Simulation summary

According to BLYP, Al3 Hf1 Ni1 Pt2 Ti2 [Amm2, #38] has a unit cell volume of 298.9 Å³ and a number of atoms in the cell of 18.
At the PBEsol level, Mn2Ni12InGa [I4/mmm] shows a unit cell volume (32 atoms) of 359.7 Å³ and a volume per atom of 11.24 Å³.
At the r2SCAN level, Ni2 Se3 [R-3c, #167] shows a unit cell volume (hexagonal axes, Z = 6) of 518.9 Å³ and a volume per atom of 17.30 Å³.
According to r2SCAN, Hf2Se3 [P21/m] has a unit cell volume (10 atoms) of 232.2 Å³ and a volume per atom of 23.22 Å³.